* C4 Nb5 Ti1 (C2/m): r2SCAN+DMFT at 600 K with a fixed double counting, paramagnetic paramagnet's gap by DMFT 0.0 eV, mass enhancement by DMFT 1.09, electronic heat capacity coefficient γ by DMFT, per formula unit 10.7 mJ/(mol K²), instantaneous local moment by DMFT 1.683 μB, lasting local moment by DMFT 0.10 μB
* Zr5InBi3 (P63/mcm): r2SCAN interband ε2 (3 eV) 13, interband ε2 (5 eV) 14
* Ba5 N6 Si2 (P212121), aluminum incorporated on the silicon sublattice, Wyckoff position 4a (0.19, 0.38, 0.15): r2SCAN with HSE06 band edges zero phonon line (electron capture at charge 0) 1.78 eV, relaxation energy (electron capture at charge 0) 0.40 eV, mean phonon energy (electron capture at charge 0) 51 meV, lower bound on the Huang Rhys factor (electron capture at charge 0) 7.7, classical barrier to nonradiative capture (electron capture at charge 0) 1.20 eV, emission peak if radiative (electron capture at charge 0) 1.38 eV
* CoGaO3 (R-3): r2SCAN+U energy above hull 48 meV/atom, density 6.45 g/cm³
* As1 Co1 Ni1 (Pnma), (010) slab, t_film = 7.0 Å: LDA density of states within about 0.2 eV of the Fermi level 0.764 states/eV per atom
* K3MoO(SH)S3 (Pmn21): r2SCAN+rVV10 vibrational free energy (50 K) 54 meV/atom, vibrational free energy (100 K) 50 meV/atom, vibrational free energy (200 K) 31 meV/atom, vibrational free energy (298 K) 2 meV/atom, vibrational free energy (600 K) -126 meV/atom, vibrational free energy (1000 K) -351 meV/atom
* Ac2 Cs2 Np1 Se6 (C2/m): r2SCAN+rVV10 hole mass (along b) 1.6 m_e, hole mass (along a) 4.7 m_e
* Zr2CoSb2 (F-43m): r2SCAN magnetic moment 0.0 μB per atom